Calculated properties

We ran DFT-PBEsol on fcc lanthanum metal and found that its unit cell volume (4 atoms) is 136.7 Å³.

We ran DFT (r2SCAN) on PbSnSe3 (P4/mbm) and found that its unit cell volume is 277.3 Å³ and its number of atoms in the cell is 10.